Within DFT (r2SCAN), Ag2AuIn4Sn2 in No. 139 is found to have a total magnetic moment of 0.00 μB/formula unit.